First-principles data

Formula & Symmetry & Method & Result \\
\hline
LaFe4B4 & P42/n & DFT-PBE & cell volume V (Z = 2) 192.2 Å³ \\
Tb₃ZrAs₄ & No. 65 & DFT-PBEsol & cell volume V (16 atoms) 359.7 Å³; volume per atom 22.48 Å³ \\
vacancy-ordered double perovskite cesium tin(IV) iodide & - & PET-OMAD-S (machine-learned potential) & cell volume V 1534 Å³; number of atoms in the cell 36; volume per atom 42.62 Å³ \\
KLiSe & No. 129 & DFT-PBEsol & cell volume V (Z = 2) 142.8 Å³ \\